NaCo(SO4)F·2H2O (space group P21/m) by r2SCAN+U -> square root of the a-axis mean-square displacement of Na at 298 K 0.123 Å, square root of the b-axis mean-square displacement of Na at 298 K 0.195 Å, rms displacement of Na along c at 298 K 0.129 Å, square root of the a-axis mean-square displacement of Co at 298 K 0.098 Å, square root of the b-axis mean-square displacement of Co at 298 K 0.088 Å, rms displacement of Co along c at 298 K 0.094 Å